Migration of the sodium interstitial in corundum Al2O3 (charge state +1) was studied in HSE06, where its barrier to migration along the (0 0 1) plane equals 2.59 eV.